{"formula": "monoclinic Cs₂SiB₄O₉", "sg": "C2", "xc": "DFT-r2SCAN", "unit cell volume [Å³]": 455.0, "number of atoms in the cell": 32, "volume per atom [Å³]": 14.22}